Computed values

Task: estimate the PBEsol+DMFT result for Co4Ag3 (R-3m).
Answer: largest lasting moment of a d shell in the paramagnet 1.083 μB, largest instantaneous moment of a d shell 1.710 μB and mass enhancement of the quasiparticles 2.943

Task: estimate the r2SCAN result for Pt₂MnGe (Cmcm, no. 63).
Answer: magnetisation 0.80 T and spin polarisation at Fermi level 25 %

Q: What does r2SCAN give for TaFeIrZn (F4̄3m, no. 216)?
A: The formation energy is -0.3 eV per atom.

Q: What does vdW-DF-C09 give for a manganese dopant on an iron site (Mn(Fe)) (site 1 of 2) in FeCl₃ (P1, no. 1) (substitution level 1/8) (remark: doubtful: it includes the strain energy of another functional's geometry)?
A: The substitution energy is -0.5 eV.

Task: estimate the r2SCAN result for LuSc(BO₃)₂ (R3̄, no. 148).
Answer: energy above hull 4 meV/atom, cohesive energy 7.08 eV/atom and density 5.28 g/cm³

Task: estimate the r2SCAN result for ScZr₂Mn₉ (C2, no. 5).
Answer: resistivity times mean free path along worst axis 68.7 ×10⁻¹⁶ Ω m²

Q: What does r2SCAN give for the Ca₂LaAg₂Al₇(011̄2) surface (R3̄m, no. 166) (AgAl₂ termination above Ca)?
A: The surface energy is 1.0 J/m².

Task: estimate the r²SCAN+rVV10 result for SnN₂S₂ (C2/m, no. 12).
Answer: electron mass (along a) 0.36 m_e and electron mass (along b) 0.43 m_e

Task: estimate the r2SCAN result for Pt2CuSn (P4/mmm).
Answer: mean Bader charge (Pt) -0.66 e, mean Bader charge (Cu) 0.31 e and mean Bader charge (Sn) 1.01 e

Task: estimate the LDA result for the Zr₃O(0001) surface (R32, no. 155).
Answer: surface energy 2.1 J/m²

Task: estimate the r2SCAN result for CuMg₂GaS₄ (I4̄2m, no. 121) (300 K).
Answer: cubic forces at classical thermal displacements percent of harmonic 20, four phonon percent of heat carrying phonons scattering 13 and tunnelling percent of conductivity 3

Task: estimate the Eliashberg theory (on r²SCAN's linear response, with PBEsol's spin-orbit correction) result for ZrTaOs (Imma).
Answer: Sommerfeld coefficient γ in r2SCAN, with any correction for spin-orbit coupling 6.92 mJ/(mol K²), superconducting temperature by anisotropic Eliashberg theory in r2SCAN, with any correction for spin-orbit coupling 0.7 K, electron-phonon coupling λ 0.44, superconducting temperature by isotropic Eliashberg theory 0.6 K, London penetration depth without defects in r2SCAN, with any correction for spin-orbit coupling 65 nm and coherence length without defects in r2SCAN, with any correction for spin-orbit coupling 585 nm